## Ca3Ti2O7 (space group Cmc21)
DFT (r2SCAN) results
energy of the self-trapped electron level below the conduction band edge: 0.73 eV
electron self-trapping energy: 0.05 eV
depth of the small electron polaron state localised on titanium: 0.73 eV